First-principles data

[r2SCAN+rVV10] amorphous indium germanium zirconium oxide (In0.61Ge0.25Zr0.14O1.695) (remark: a learned potential made the glass): ⟨Z*⟩ of Ge = 3.50 e, ⟨Z*⟩ of In = 3.34 e, ⟨Z*⟩ of O = -2.13 e, ⟨Z*⟩ of Zr = 4.96 e
[r2SCAN+rVV10] amorphous ITO (Sn:In = 54:46) (remark: a learned potential made the glass): ⟨Z*⟩ of In = 3.34 e, ⟨Z*⟩ of O = -2.11 e, ⟨Z*⟩ of Sn = 4.07 e
[r2SCAN+rVV10] amorphous IZO (In:Zn = 78:22) (remark: a learned potential made the glass): ⟨Z*⟩ of In = 3.25 e, ⟨Z*⟩ of O = -2.16 e, ⟨Z*⟩ of Zn = 2.14 e
[r2SCAN+rVV10] amorphous hafnium tantalum silicon oxide (Hf0.66Ta0.21Si0.13O2.105) (remark: a learned potential made the glass): ⟨Z*⟩ of Hf = 4.96 e, ⟨Z*⟩ of O = -2.35 e, ⟨Z*⟩ of Si = 3.63 e, ⟨Z*⟩ of Ta = 5.57 e
[r2SCAN+rVV10] amorphous Ti84Pb8W8 oxide (remark: a learned potential made the glass): ⟨Z*⟩ of O = -2.62 e, ⟨Z*⟩ of Pb = 3.50 e, ⟨Z*⟩ of Ti = 5.28 e, ⟨Z*⟩ of W = 6.44 e
[r2SCAN+rVV10] amorphous Sb31Ge22Se47 (remark: a learned potential made the glass): ⟨Z*⟩ of Ge = 2.17 e, ⟨Z*⟩ of Sb = 1.63 e, ⟨Z*⟩ of Se = -2.02 e
[r2SCAN+rVV10] amorphous SiZrAlON (29.4 at.% Si, 8.6 at.% Zr, 2.9 at.% Al, 16.5 at.% O and 42.6 at.% N) (remark: a learned potential made the glass): ⟨Z*⟩ of Al = 2.82 e, ⟨Z*⟩ of N = -2.57 e, ⟨Z*⟩ of O = -2.18 e, ⟨Z*⟩ of Si = 3.33 e, ⟨Z*⟩ of Zr = 4.53 e
[r2SCAN+rVV10] amorphous SiAlON (24.6 at.% Si, 13.2 at.% Al, 48.5 at.% O and 13.7 at.% N) (remark: a learned potential made the glass): ⟨Z*⟩ of Al = 2.77 e, ⟨Z*⟩ of N = -2.09 e, ⟨Z*⟩ of O = -1.78 e, ⟨Z*⟩ of Si = 3.20 e